RbCuCl3 (100) in C2/c, outermost layer RbCl, subsurface Cl by r²SCAN -> mean of the two principal surface stresses (tension positive) 0.2 N/m
TeOF2 in P21, (10-1) surface, ending in F over F, 2 Te and O by r²SCAN -> mean of the two principal surface stresses (tension positive) 0.2 N/m
Sc4AgGaAl2 (0001) in R-3m, outermost layer half a layer of Ag, subsurface Sc by r²SCAN -> mean of the two principal surface stresses (tension positive) 1.2 N/m
orthorhombic Mo2NiB2 (011), outermost layer half a layer of Ni, subsurface MoB by r²SCAN -> mean of the two principal surface stresses (tension positive) 3.9 N/m